- Al2BiSe4 [#126]: r2SCAN+rVV10 in-plane (ab) hole effective mass 2.7 mₑ, hole effective mass along the c axis 1.6 mₑ
- C5H9N3 [#14]: r2SCAN+rVV10 mh* at 14° from [10−1] 4.0 mₑ, effective hole mass parallel to b 4.3 mₑ, mh* at 11° from [101] 14 mₑ
- KLiTe3Th [#63]: r2SCAN+rVV10 effective hole mass parallel to b 0.68 mₑ, a-axis hole mass mh,a 2.0 mₑ, hole effective mass along the c axis 3.2 mₑ
- Ho3Si3O10F [P21/c]: r²SCAN effective hole mass parallel to b 2.9 mₑ, mh* at 11° from [10−1] 21 mₑ
- Cs4Pb3Cl10 [I4/mmm]: r2SCAN+rVV10 in-plane (ab) hole effective mass 0.24 mₑ
- Ba2F3I [#164]: r²SCAN in-plane (ab) hole effective mass 1.3 mₑ
- C16H14N4O2S [#2]: r2SCAN+rVV10 hole effective mass mh* at 18° from [010] 4.8 mₑ, valence-band hole effective mass at an angle of 30° to a 21 mₑ, hole mass 15° off the ab-plane normal 46 mₑ
- O3PtSe [#12]: r2SCAN+rVV10 a-axis hole mass mh,a 0.56 mₑ, effective hole mass parallel to b 2.6 mₑ, out-of-plane hole effective mass (⊥ ab) 23 mₑ